AuTaWTe<sub>5</sub> [No. 6]
functional: r2SCAN+rVV10
density: 9.02 g/cm³
energy above competing phases: 60 meV/atom
cohesive energy: 4.30 eV/atom
states at Fermi level: 0.30 per eV per atom

BaEu2PtO5 [P-4b2]
functional: r2SCAN
density: 8.98 g/cm³

Ag2GaBiGeO6 [C2]
functional: r2SCAN
density: 6.843 g/cm³
mean distance to the nearest neighbour: 2.001 Å
lattice constant a: 5.415 Å
lattice constant b: 9.477 Å
lattice constant c: 6.342 Å
β of the conventional cell: 98.59 °

Ba<sub>4</sub>GeO [No. 15]
functional: r2SCAN
density: 3.99 g/cm³

Na<sub>3</sub>Mn<sub>6</sub>Ga<sub>2</sub>As<sub>6</sub>Te<sub>2</sub> [No. 164]
functional: r2SCAN
density: 4.45 g/cm³
energy above competing phases: 112 meV/atom
cohesive energy: 3.14 eV/atom
states at Fermi level: 0.11 per eV per atom

HoNiPb<sub>5</sub> [No. 6]
functional: r2SCAN
density: 10.92 g/cm³
energy above competing phases: 26 meV/atom
states at Fermi level: 0.63 per eV per atom

FeP metallic glass (atomic ratio Fe:P = 78:22)
functional: r2SCAN
remark: a learned potential made the glass
density: 7.09 g/cm³

CoCr<sub>2</sub>Se<sub>4</sub> [No. 12]
functional: r2SCAN
density: 5.98 g/cm³
energy above competing phases: 35 meV/atom
cohesive energy: 3.79 eV/atom